Calculated properties

CoMn [No. 221] | r²SCAN | unit cell volume (Z = 1): 22.97 Å³